First-principles data

r²SCAN+rVV10 with HSE06 band edges run on P4/mmm MnAl(001) on Fd-3m ZnAl2O4(110), fit 2 (remark: this method failed a lab check: a barrier's change between two metals on one substrate) finished: electron injection barrier = 1.89 eV, hole injection barrier = 4.15 eV
sX-LDA run on Al3PAsSb (Imm2) finished: calculated energy gap = 1.41 eV
DFT-r2SCAN run on Zr5BSb3 (P63/mcm) finished: per-atom electron population of the occupied Zr(4d) states = 3.2, centroid of the occupied Zr 4d PDOS (E_F = 0) = -2.44 eV, per-atom electron population of the occupied B(2p) states = 2.4, centroid of the occupied B 2p PDOS (E_F = 0) = -2.51 eV, per-atom electron population of the occupied Sb(5s) states = 1.5, centroid of the occupied Sb 5s PDOS (E_F = 0) = -10.57 eV
DFT-r2SCAN run on Ce2CoRu3 (R-3m) finished: ρλ product along the least favorable axis = 15.5 ×10⁻¹⁶ Ω m², current spin polarization = 15 %